DFT results

Formula	Symmetry	System	Functional	Remark	Result	expt.
lithium hexathiohypodiphosphate	P-3m1	sulfur-site fluorine, 6i site, fractional coordinates 0.44, 0.56, 0.75, growth regime where this defect forms most readily	r2SCAN with HSE06 band edges	further charges may be stable	E_f(q = +1, EF = E_VBM) -0.10 eV; E_f(q = -1, EF = E_VBM) 3.11 eV	-
Tl4AgZn3F12	Im-3m	-	HSE	-	largest magnitude of the magnetisation integrated over one Ag-centred atomic sphere 0.62 Bohr magnetons; largest magnitude of the magnetisation integrated over one F-centred atomic sphere 0.10 Bohr magnetons	-
Sc2Ru3RhAl4	P4mm	-	r²SCAN	-	ρ_calc 6.73 g/cm3; energy above the convex hull of competing phases 16 meV/atom; energy of cohesion 5.48 eV/atom; total DOS at the Fermi energy 0.36 per eV per atom	-
Li5HgCd4	P4/mmm	-	r²SCAN	-	enthalpy of formation -0.27 eV/atom	-
Ca2NiGa3	P63/mmc	-	r²SCAN	-	elastic constant C11 117 GPa; elastic constant C12 33.4 GPa; elastic constant C13 38.9 GPa; elastic constant C33 158 GPa; elastic constant C44 47.4 GPa	-
La3In4Al2	C2/m	-	r²SCAN	-	Im ε_inter at ħω = 3 eV 15; Im ε_inter at ħω = 5 eV 8.4	-
YMgAlS4	Imma	-	r²SCAN	-	Y root mean square displacement (1D RMSD) at 0 K 0.041 Å; Mg root mean square displacement (1D RMSD) at 0 K 0.062 Å; Al root mean square displacement (1D RMSD) at 0 K 0.051 Å; S root mean square displacement (1D RMSD) at 0 K 0.052 Å	-
Na contact on GaN(10-10)	-	-	r2SCAN with HSE06 band edges	this method failed its lab check	Schottky barrier to the conduction band 0.84 eV; Schottky barrier to the valence band 2.31 eV	-
PbSnS3	Cmcm	-	r²SCAN	-	bulk modulus K 43 GPa	-
Cu5Al2	Cccm	-	r²SCAN	-	width of the hyperbolic frequency range 0.00 eV; mean imaginary part of the interband dielectric function from 800 to 2500 nm 21	-
MgGaBi	Pnma	-	r2SCAN+rVV10	-	real part of the dielectric function at 633 nm -10; imaginary permittivity ε″ at 633 nm 33	-
K3LaAc2S6	C2/m	-	r2SCAN+rVV10 shifted to the HSE06 gap	-	threshold energy for direct absorption of 1 per micrometer 3.82 eV; computed energy difference ΔE (absorption onset minus band gap) 0.16 eV; threshold energy for direct absorption of 10 per micrometer 3.95 eV; direct optical absorption coefficient α at λ = 589 nm 0.00 per μm; ideal solar cell efficiency for a 0.5 μm thick absorber with direct absorption only 0.2 %	-
HgCdTe2(100) (P-4m2) [zincblende (110)] on a Zn3P2(100) (P42/nmc) substrate	-	-	r2SCAN+rVV10	-	ideal work of separation (W_sep) 0.62 J/m2; shortest interatomic distance across the interface 2.50 Å; interfacial dipole -0.32 eV	-
SrCo4Al8	I4/mmm	-	r²SCAN	-	zz component of the Sr electric-field-gradient tensor in its principal axis system 2.50 ×10²¹ V/m²; electric field gradient asymmetry η at the strontium nucleus 0.00; magnitude of e²qQ/h at the Sr site 18.4 MHz; highest pure quadrupole resonance frequency of strontium 3.07 MHz; zz component of the Co electric-field-gradient tensor in its principal axis system -2.22 ×10²¹ V/m²; electric field gradient asymmetry η at the cobalt nucleus 0.89	-
Nb4Mo3Rh	Pmmm	-	r²SCAN	-	width of the hyperbolic frequency range 0.00 eV; mean imaginary part of the interband dielectric function from 800 to 2500 nm 61	-
La3NiPt	P21/m	-	r²SCAN	-	occupation n_5d per Pt atom 8.9; platinum 5d band centre (filled states only, Fermi level at zero) -3.52 eV	-
KNaSmTaO5	P4/nmm	Ni on Ta's site	r2SCAN with HSE06 band edges	further charges may be stable; 4f levels left out	charge-state transition level (0/-) referenced to the VBM 1.45 eV; charge-state transition level (0/-) under the CBM 3.63 eV; charge-state transition level (-/2-) referenced to the VBM 2.72 eV; charge-state transition level (-/2-) under the CBM 2.35 eV; charge-state transition level (2-/3-) referenced to the VBM 3.90 eV; charge-state transition level (2-/3-) under the CBM 1.17 eV	-
NiMnTeS	R3m	-	r2SCAN + spin-orbit coupling	-	μ_orb of S (spins ∥ c) 0.000 Bohr magnetons; Ni orbital moment for magnetization along the a axis 0.043 Bohr magnetons	-
Sc3RhSi3	Pnma	-	r²SCAN	-	magnetisation μ0M 0.024 T; spin polarization at the Fermi level 18 %	-
SiYOxNy glass (Si:Y = 70:30, O:N = 50:50)	-	-	r2SCAN with HSE06's shift	a learned potential made the glass	computed Tauc gap 4.57 eV; optical constant n at 633 nm 1.918	-
Pd2IrSe6	C2/m	-	r2SCAN+rVV10	-	Im ε_inter at ħω = 3 eV 11; Im ε_inter at ħω = 5 eV 4.6	-
Re5In	Cmmm	-	MS-B86bl	-	V/N 15.3 Å^3/atom	-
Cr3N2	R-3c	-	r²SCAN	-	Im ε_inter at ħω = 3 eV 13; Im ε_inter at ħω = 5 eV 7.3	-
vanadium pentoxide	Pnma	-	r2SCAN+rVV10	-	splitting between the lowest and next conduction bands at the conduction band minimum 0.07 eV; minimum splitting between the top two valence bands near the VBM 0.00 eV; effective hole mass mh* along the direction of smallest mass 3.35 m_e; highest hole effective mass in any crystal direction 7.85 m_e; magnitude of the exchange splitting of the valence band edge 0.00 eV; energy separation between the highest and second-highest valence bands at the VBM k-point 0.00 eV	-
Ba2La2NiTe2O12	R-3	at 600 K	r2SCAN+U	-	median phonon mean free path for heat conduction 19 nm; median group velocity of heat-carrying phonons 2.7 km/s; median phonon lifetime (heat-carrying modes) 5.1 ps	-
AgCO3	C2/c	-	r²SCAN	-	formation energy relative to the convex hull 7 meV/atom; energy of cohesion 4.72 eV/atom; ρ_calc 4.78 g/cm3	-
Rb2Bi2Ga2O7	P-3m1	-	r²SCAN	-	occupation n_4p per Rb atom 6.0; normalized first moment of the occupied Rb 4p projected density of states about the VBM -8.60 eV; occupation n_6s per Bi atom 1.5; normalized first moment of the occupied Bi 6s projected density of states about the VBM -7.79 eV; occupation n_6p per Bi atom 1.6; normalized first moment of the occupied Bi 6p projected density of states about the VBM -2.40 eV	-
CaMg(AsO4)F	C2/c	holes	r2SCAN + spin-orbit coupling	The holes are so heavy that they may hop rather than move in bands, which the calculation assumes	900 K Seebeck coefficient when doped to 1e+18 carriers per cubic centimeter 894 uV/K; 900 K Seebeck coefficient when doped to 1e+19 carriers per cubic centimeter 695 uV/K; 900 K Seebeck coefficient when doped to 1e+20 carriers per cubic centimeter 497 uV/K; 900 K Seebeck coefficient when doped to 1e+21 carriers per cubic centimeter 300 uV/K	-
beta-silicon carbide	-	silicon-site beryllium	HSE	further charges may be stable	charge-state transition level (0/-) referenced to the VBM 0.48 eV; charge-state transition level (0/-) under the CBM 1.75 eV; charge-state transition level (-/2-) referenced to the VBM 1.28 eV; charge-state transition level (-/2-) under the CBM 0.95 eV	SiC (6H, P63mc): defect level above the valence band 420 meV (for Be, 300 to 1000 K, acceptor, Hall data); SiC (phase not stated): defect level above the valence band 0.42 eV (for Be, Hall mobility, acceptor, one of two levels of double acceptor, simplified analysis, Hall measurements)
bismuth copper oxyselenide	P4/nmm	-	r2SCAN + spin-orbit coupling	The undoped crystal's own electrons and holes change the coefficient by 10 μV/K or more up to 10¹⁸ per cm³ at 300 K, up to 10²⁰ at 600 K and up to 10²⁰ at 900 K, and the second set's often at heavier doping and lower temperature too. Those values, of which some even have their sign reversed, hang on the gap, and on giving electrons and holes the same relaxation time. r2SCAN usually makes a gap too narrow. HSE06 gives these bands a gap of 0.72 eV	intrinsic Seebeck coefficient at 300 K -173 uV/K; intrinsic Seebeck coefficient at 600 K -114 uV/K; intrinsic Seebeck coefficient at 900 K -115 uV/K	-
CdGa4Sb4Se	Cm	-	r2SCAN+rVV10	-	bulk modulus K 54 GPa	-
CoPdAgIn	Pmmm	-	HSE	-	lowest q = 0 optical phonon frequency ν_opt (minus sign if imaginary) 97.91 cm^-1	-